Calculated properties

* Zn2In2Se3S (P4/mmm): r2SCAN conventional cell volume 169.6 Å³, number of formula units Z 1
* TiRh2 (P63/mmc): LDA conventional cell volume (6 atoms) 82.21 Å³
* Mg3Cd3Se2Te4 (P3m1): MACE-MPA-0 (machine-learned potential) conventional cell volume (Z = 1) 398.7 Å³
* CaLaAg$_{4}$ (F$\bar{4}$3m): r2SCAN unit cell volume 545.5 Å³, number of atoms in the cell 24